r2SCAN+rVV10 gives ilmenite-type zinc metagermanate (R-3) a unit-cell volume (hexagonal axes) of 293.4 Å³, a number of atoms in the cell of 30 and a volume per atom of 9.780 Å³. rVV10 gives half-Heusler LaPdBi a unit-cell volume (Z = 4) of 345.2 Å³. DFT-r2SCAN gives ordered Y3CTe0.5S1.5 (C2/m) a unit-cell volume of 509.3 Å³, a number of atoms in the cell of 24 and a volume per atom of 21.22 Å³. r2SCAN+rVV10 predicts that CsRbMgCd2Te4 (Ima2) has a unit-cell volume (Z = 4) of 1323 Å³.